DFT results

With GFN1-xTB (tight binding), we obtain for r-BN (at 3 GPa) a frequency of the lowest Γ-point optical mode (negative values denote imaginary frequencies) of 618.7 cm⁻¹.

With r²SCAN, we obtain for Mn3Ni9Ga4 [P4/mmm] a fractional change in magnetic moment per fractional change in volume of 0.52 and a bulk modulus −V(∂P/∂V) of 175 GPa.

With r²SCAN, we obtain for Tl2HgSiSe4 [I-42m] a net magnetic moment μ of 0.00 μB per atom.

Calculations on AgCu5 [P4/mmm] (+1.5% uniaxial strain along [110]) with WC yield an electronic DOS in a window of about ±0.2 eV centered on the Fermi energy of 0.299 states/eV per atom, a strain energy of -0.100 meV atom⁻¹ and a σ (uniaxial, tension positive) of -0.244 GPa.

Calculations on P4/nmm LaOF(100) on Aea2 Si2CN4(100) with r2SCAN+rVV10 with HSE06 band edges yield a VBO (LaOF − Si2CN4) of -0.74 eV and a CBO (LaOF − Si2CN4) of -0.12 eV.

With r2SCAN0, we obtain for Cs2Hf3O6(O2) [Immm] a net magnetic moment μ of 0.00 μB per atom.

With GGA-PBEsol, we obtain for Bi2O2Se [I4/mmm] (at 10 GPa) (remark: without LO-TO splitting) a highest-frequency Γ mode without LO–TO splitting of 480 cm⁻¹.

Calculations on mobile electrons in LiYS2 [R-3m] with HSE06+SOC yield a thermoelectric power (TEP) at 600 K with doping of 1e+18 per cubic centimetre of -604 μV/K, a thermoelectric power (TEP) at 600 K with doping of 1e+19 per cubic centimetre of -407 μV/K, a thermoelectric power (TEP) at 600 K with doping of 1e+20 per cubic centimetre of -216 μV/K and a thermoelectric power (TEP) at 600 K with doping of 1e+21 per cubic centimetre of -71 μV/K.